Calculated properties

## RuNiTa₆ (Pm3̄)
DFT (r2SCAN) results
unscreened Drude ħω_p: 3.44 eV
lowest-energy plasmon: 22.22 eV
plasmonic figure of merit −ε′/ε″ at 633 nm: 0.08
fraction of incident sunlight absorbed by an opaque specimen: 34 %
daylight transmission at 10 nm thickness: 12 %
mean interband ε″ (800–2500 nm): 58

## Ca(001) in contact with Ta-ended Ta₂N(101̄1) (ε-Fe2N type)
r2SCAN+rVV10 results
work of separation W_sep: 2.42 J m⁻²
work of adhesion (lesser of the work of separation and twice the metal surface energy): 1.10 J m⁻²
Young contact angle θY: 0 °
metal–substrate distance: 1.73 Å

## Zn₅Pd₂La (Immm)
DFT (r2SCAN) results
interband imaginary permittivity ε″ at 0.5 eV: 100
interband imaginary permittivity ε″ at 0.75 eV: 69
interband imaginary permittivity ε″ at 1 eV: 51
interband imaginary permittivity ε″ at 1.25 eV: 36
interband imaginary permittivity ε″ at 1.5 eV: 30
interband imaginary permittivity ε″ at 2 eV: 12

## AgCNH₂S₂ (I4̄2d)
r2SCAN + SOC results
spin splitting of the valence band: 18 meV
conduction-band spin splitting Δc: 0.00 meV

## FeTaP₂ (Pnma)
DFT (r2SCAN) results
volume per atom: 14 A^3/atom

## platinum monoboride (PtB) (R3̄m)
DFT (r2SCAN) results
Drude plasma energy ħΩ_p: 3.80 eV
RMS Fermi velocity: 5.74 ×10⁵ m/s
product of resistivity and mean free path: 23.4 ×10⁻¹⁶ Ω m²
ωp,min: 2.38 eV
ħω_p (max): 4.35 eV
ρλ along the most favorable axis: 19.4 ×10⁻¹⁶ Ω m²

## MgCa₂As₂ (Cmc2₁)
r2SCAN+rVV10 results
bulk/shear modulus ratio: 1.52
longitudinal speed of sound: 5.18 km/s
vt: 3.07 km/s
mean sound velocity vm: 3.40 km/s
characteristic Debye temperature Θ: 346 K
κ_min: 0.74 W/(m·K)

## InSiP3 (Pnma), Se on P's site, site 4c at 0.13 0.25 0.1
DD-RSH-CAM results
E(1+/0) - E_VBM: 0.45 eV
E_CBM - E(1+/0): 0.01 eV

## C₁₂H₁₉NOZn (P1̄)
r2SCAN+rVV10 results
convex hull distance ΔE_hull: 121 meV/atom
cohesive energy (E_coh): 4.47 eV atom⁻¹
calculated density: 1.49 g/cm^3

## BiBa₂As₂ (Cmmm)
r2SCAN+rVV10 results
principal EFG component Vzz at the Ba site: 5.37 ×10²¹ V/m²
ηQ(Ba): 0.22
magnitude of the Ba quadrupole coupling constant: 30.7 MHz
highest nuclear quadrupole resonance frequency of barium: 15.5 MHz
principal EFG component Vzz at the Bi site: 139 ×10²¹ V/m²
ηQ(Bi): 0.18

## Rh₈YLuB₈ (P4̄m2)
PBEsol+DMFT at 600 K with a fixed double counting results
DMFT magnetic-ion character of the band-edge states (lesser of the two edge values, 0 if there is no gap or a broad band defines it): 0.00 %

## Y4GeO8 (Pnma), interstitial Ge
r2SCAN with HSE06 band edges results
remark: further charges may be stable
E(4+/2+) - E_VBM: 2.31 eV
E_CBM - E(4+/2+): 2.69 eV
E(2+/0) - E_VBM: 2.82 eV
E_CBM - E(2+/0): 2.18 eV

## HgCu₂O₄ (I4₁/a), at 300 K
DFT (r2SCAN) results
median free path ℓ of the phonons that carry heat: 40 nm
median group velocity vg of the heat carriers: 2.2 km/s
median lifetime of the phonons responsible for heat conduction: 16 ps

## Hf2GaN (P63/mmc), (10-12) surface
DFT (r2SCAN) results
surface energy per unit area: 1.9 J m⁻²

## CaZnPb (P63mc)
HSE06 + SOC results
S_undoped(300 K) with DOS scattering: 2 μV/K
S_undoped(600 K) with DOS scattering: 5 μV/K
S_undoped(900 K) with DOS scattering: 9 μV/K

## AgCu₄Sr₂Ge₃ (P4̄m2)
DFT (r2SCAN) results
avg. Bader charge (Sr): 1.39 e
avg. Bader charge (Cu): -0.21 e
avg. Bader charge (Ag): -0.30 e
avg. Bader charge (Ge): -0.54 e

## niobium trisulfide-HP
r2SCAN+rVV10 results
DOS at EF: 0.11 per eV per atom

## ZrHfI₄Cl₂ (C2)
optB88-vdW results
remark: doubtful
N(E) within ~0.2 eV of EF: 0.502 states/eV per atom

## Al₂CuLiO₄ (R3̄m), 1 + 1 superlattice
MACE-MPA-0 (machine-learned potential) results
elastic constant C11: 267.5 GPa
elastic constant C12: 83.67 GPa
elastic constant C13: 43.95 GPa
elastic constant C33: 456.9 GPa
elastic constant C44: -960.9 GPa

## AuInAl (P4/nmm)
DFT (r2SCAN) results
CIE L*: 75
CIELAB red-green coordinate a*: 2
color parameter b*: -15
chroma in the CIE L*a*b* colour space: 15

## MnLaO₄ (P2₁/c)
r2SCAN+U shifted to the HSE06 gap results
direct absorption onset at α = 1 μm⁻¹: 2.98 eV
theoretical energy difference ΔE (absorption onset minus band gap): 0.03 eV
direct absorption onset at α = 10 μm⁻¹: 3.31 eV
linear absorption coefficient (direct transitions, 589 nm): 0.00 per μm
η_max of an ideal 0.5 μm thick solar cell (direct transitions only): 4.7 %

## Cu₂PtPd₃ (Cmmm)
DFT (r2SCAN) results
total DOS at the Fermi energy calculated with SOC: 1.02 per eV per atom

## Ga₅P₃Te₂S (Pmm2)
DFT (r2SCAN) results
centroid of the occupied Te 5s PDOS (E_VBM = 0): -10.96 eV
occupation n_5p per Te atom: 4.1
centroid of the occupied Te 5p PDOS (E_VBM = 0): -2.62 eV
occupation n_3p per S atom: 4.6
centroid of the occupied S 3p PDOS (E_VBM = 0): -2.33 eV

## ZnNiMg₂ (Imm2)
DFT (r2SCAN) results
interband imaginary permittivity ε″ at 3 eV: 15
interband imaginary permittivity ε″ at 5 eV: 3.9